DFT results

La-Mg-Zn compound LaMgZn10 in Pmmm, orthorhombic | r2SCAN meta-GGA | real dielectric function ε1(633 nm) -9.5 | absorptive part ε2 of the complex permittivity for 633 nm light 33